Simulation summary

chalcopyrite CdSnAs2 (I-42d) by HSE06+SOC -> Seebeck tensor component Saa at 300 K without doping -364 uV/K, Seebeck tensor component Saa at 600 K without doping -182 uV/K, Seebeck tensor component Saa at 900 K without doping -126 uV/K, thermopower S (undoped, c direction, 300 K) -330 uV/K, thermopower S (undoped, c direction, 600 K) -180 uV/K, thermopower S (undoped, c direction, 900 K) -125 uV/K
CeCoSnH₂ (P6₃/mmc, hexagonal) by DFT (r2SCAN) -> volume 14.1 Å³ per atom